Calculated properties

Crystal; Symmetry; Method; Result
La4InAl3; R-3m; DFT-r2SCAN; "interband ε2 (0.5 eV) 6.3; interband ε2 (0.75 eV) 24; interband ε2 (1 eV) 44; interband ε2 (1.25 eV) 55; interband ε2 (1.5 eV) 42; interband ε2 (2 eV) 20"
Sn₂Pd₃Ca₂; R3m; DFT-r2SCAN; "states at the Fermi level per eV per atom of its element (Ca 3d) 0.34; states at the Fermi level per eV per atom of its element (Pd 4d) 0.35; states at the Fermi level per eV per atom of its element (Sn 5s) 0.048; states at the Fermi level per eV per atom of its element (Sn 5p) 0.90"
C₂₀H₁₆N₄O₁₆Pr₂; P1̄; r²SCAN+rVV10; "elastic constant (C44) 21.1 GPa; elastic constant (C55) 20.5 GPa; elastic constant (C66) 14.1 GPa; elastic constant (C14) -4.8 GPa; elastic constant (C15) 3.5 GPa; elastic constant (C16) -13.5 GPa"
Ce2Te5; Cmcm; r²SCAN+rVV10; volume 31.3 Å³/atom
NbYGe; P4/nmm; PBEsol+DMFT; calculated band gap 0.00 eV
TiK₂OSe₂; C2/m; r²SCAN+rVV10; "gap slope with pressure -199 meV/GPa; calculated gap slope with log volume 2.60 eV; calculated least direct gap slope with log volume 2.51 eV; hydrostatic bulk modulus 13.1 GPa"
ordered Ga₀.₆₂₅Al₀.₃₇₅As; R3m; r²SCAN+rVV10; calculated band gap 1.26 eV
Nb₂TaTiC₃; R3m; DFT-PBEsol; "density of states within about 0.2 eV of the Fermi level 0.522 states/eV per atom; shear modulus (Hill average) 107.7 GPa; Young's modulus (Hill average) 283.8 GPa; elastic constant C11 442.1 GPa; elastic constant C12 123.3 GPa; elastic constant C13 190.1 GPa"